Computed values

Formula  Method  Remark  TO phonon wavenumber at the Brillouin zone centre [cm⁻¹]
tetragonal BiOBr  revPBE+D3  the highest polar mode's  450